First-principles data

## CuMg2GaSe4 (I-42m, No. 121), missing Cu atom (VCu), in the growth limit that most favours this defect
r2SCAN with HSE06 band edges results
formation energy E_f of the defect with charge 0 for a Fermi level at the top of the valence band: 1.00 eV
formation energy E_f of the defect with charge -1 for a Fermi level at the top of the valence band: 1.15 eV

## MgLa2 (I4/mmm, No. 139)
LDA results
near-Fermi-level density of states (DOS, window half-width ≈ 0.2 eV): 1.145 states/eV per atom
mean magnitude of the group velocity on the Fermi surface: 3.650 10⁵ m/s

## CsCuFeF6 (P1, No. 1)
HSE06 results
maximum absolute site-projected moment within Fe spheres: 4.08 μ_B
maximum absolute site-projected moment within Cu spheres: 0.83 μ_B
maximum absolute site-projected moment within F spheres: 0.11 μ_B

## LaPdPb (P-62m, No. 189)
r2SCAN results
electrical resistivity at 300 K: 53.0 μΩ-cm

## ScCo3Si2 (P6/mmm, No. 191)
r2SCAN results
partial DOS of Sc 3d states at EF per eV and Sc atom: 0.24
partial DOS of Co 3d states at EF per eV and Co atom: 0.55
partial DOS of Si 3p states at EF per eV and Si atom: 0.18

## La2Ag3Zn (Pmm2, No. 25)
r2SCAN results
ε2^inter(3 eV): 5.5
ε2^inter(5 eV): 5.4

## Cs3Ti2Cl9 (P63/mmc, No. 194)
r2SCAN+U+rVV10 shifted to the HSE06 gap results
calculated energy difference ΔE (absorption onset minus band gap): 0.02 eV
direct-transition absorption onset at α = 10 × 10⁴ cm⁻¹: 4.62 eV
α_dir(589 nm): 0.00 per μm
η_max of an ideal 0.5 μm thick solar cell (direct transitions only): 2.5 %

## DyPd2Si2 (I4/mmm, No. 139)
r2SCAN results
energy below which phonons contribute half of the electrical resistivity at 77 K: 12 meV